Calculated properties

r2SCANh gives triclinic calcium gold titanium oxide Ca16AuTi15O48 (space group P-1) a ρ of 4.33 g/cm3 and a decomposition energy (negative if stable) of 23 meV per atom.